Simulation summary

When SrNi₂Al₉ [P6/mmm] is calculated with DFT-r2SCAN, the field gradient Vzz (Sr) is -0.94 ×10²¹ V/m², the field gradient's asymmetry (Sr) is 0.00, the quadrupole coupling size (Sr) is 6.90 MHz, the highest NQR line (Sr) is 1.15 MHz, the field gradient Vzz (Ni) is -1.96 ×10²¹ V/m² and the field gradient's asymmetry (Ni) is 0.00. We ran DFT-r2SCAN on FrLi(NH2)2 [P6222] and found that its field gradient Vzz (N) is -7.84 ×10²¹ V/m², its field gradient's asymmetry (N) is 0.74, its quadrupole coupling size (N) is 3.87 MHz, its highest NQR line (N) is 3.63 MHz, its field gradient Vzz (H) is 3.90 ×10²¹ V/m² and its field gradient's asymmetry (H) is 0.12. We ran DFT-r2SCAN on Zr2FeCu [P4/mmm] and found that its field gradient Vzz (Cu) is -0.16 ×10²¹ V/m², its field gradient's asymmetry (Cu) is 0.00, its quadrupole coupling size (Cu) is 0.836 MHz and its highest NQR line (Cu) is 0.418 MHz. We ran r²SCAN+rVV10 on Y₃C [Immm] and found that its field gradient Vzz (C) is 0.55 ×10²¹ V/m² and its field gradient's asymmetry (C) is 0.65. We ran DFT-r2SCAN on Ca2Pd2Al3 [C2/m] and found that its field gradient Vzz (Ca) is -3.50 ×10²¹ V/m², its field gradient's asymmetry (Ca) is 0.47, its quadrupole coupling size (Ca) is 3.46 MHz, its highest NQR line (Ca) is 0.724 MHz, its field gradient Vzz (Pd) is 9.01 ×10²¹ V/m² and its field gradient's asymmetry (Pd) is 0.64. When NaAuThTe₃ [Cmcm] is calculated with r²SCAN+rVV10, the field gradient Vzz (Na) is 0.24 ×10²¹ V/m², the field gradient's asymmetry (Na) is 0.99, the quadrupole coupling size (Na) is 0.594 MHz, the highest NQR line (Na) is 0.342 MHz, the field gradient Vzz (Th) is 8.87 ×10²¹ V/m² and the field gradient's asymmetry (Th) is 0.28. We ran DFT-r2SCAN on BaNi₂Ga₉ [P6/mmm] and found that its field gradient Vzz (Ba) is 1.08 ×10²¹ V/m², its field gradient's asymmetry (Ba) is 0.00, its quadrupole coupling size (Ba) is 6.18 MHz, its highest NQR line (Ba) is 3.09 MHz, its field gradient Vzz (Ni) is -1.33 ×10²¹ V/m² and its field gradient's asymmetry (Ni) is 0.00. We ran DFT-r2SCAN on Ti₅Ge₂Si₂ [Cmce] and found that its field gradient Vzz (Ge) is 8.77 ×10²¹ V/m², its field gradient's asymmetry (Ge) is 0.24, its quadrupole coupling size (Ge) is 41.6 MHz, its highest NQR line (Ge) is 6.90 MHz, its field gradient Vzz (Si) is 1.88 ×10²¹ V/m² and its field gradient's asymmetry (Si) is 0.04. We ran DFT-r2SCAN on SrIr2Ga9 [P6/mmm] and found that its field gradient Vzz (Sr) is -1.17 ×10²¹ V/m², its field gradient's asymmetry (Sr) is 0.00, its quadrupole coupling size (Sr) is 8.59 MHz and its highest NQR line (Sr) is 1.43 MHz. We ran DFT-r2SCAN on Sr2PdCu6Si [R-3m] and found that its field gradient Vzz (Sr) is -3.29 ×10²¹ V/m², its field gradient's asymmetry (Sr) is 0.00, its quadrupole coupling size (Sr) is 24.2 MHz, its highest NQR line (Sr) is 4.04 MHz, its field gradient Vzz (Pd) is -11.6 ×10²¹ V/m² and its field gradient's asymmetry (Pd) is 0.00. When MgSnSe₂ [R-3m] is calculated with DFT-r2SCAN, the field gradient Vzz (Se) is 3.08 ×10²¹ V/m² and the field gradient's asymmetry (Se) is 0.00. We ran r²SCAN+rVV10 on NaTlIn₂Br₈ [R32] and found that its field gradient Vzz (In) is -0.41 ×10²¹ V/m², its field gradient's asymmetry (In) is 0.00, its quadrupole coupling size (In) is 7.64 MHz and its highest NQR line (In) is 1.27 MHz. We ran DFT-r2SCAN on MgAgGa₄ [P2/m] and found that its field gradient Vzz (Mg) is 0.41 ×10²¹ V/m², its field gradient's asymmetry (Mg) is 0.09, its quadrupole coupling size (Mg) is 1.96 MHz, its highest NQR line (Mg) is 0.586 MHz, its field gradient Vzz (Ag) is -2.01 ×10²¹ V/m² and its field gradient's asymmetry (Ag) is 0.15. When TlPd2F8 [C2/c] is calculated with DFT-r2SCAN, the field gradient Vzz (Tl) is 16.0 ×10²¹ V/m² and the field gradient's asymmetry (Tl) is 0.57. When WMo [Imma] is calculated with DFT-r2SCAN, the field gradient Vzz (W) is -1.90 ×10²¹ V/m², the field gradient's asymmetry (W) is 0.72, the field gradient Vzz (Mo) is 0.89 ×10²¹ V/m², the field gradient's asymmetry (Mo) is 0.78, the quadrupole coupling size (Mo) is 0.472 MHz and the highest NQR line (Mo) is 0.129 MHz. We ran DFT-r2SCAN on Ni₃Cu [Pnma] and found that its field gradient Vzz (Cu) is 0.34 ×10²¹ V/m², its field gradient's asymmetry (Cu) is 0.01, its quadrupole coupling size (Cu) is 1.83 MHz and its highest NQR line (Cu) is 0.913 MHz.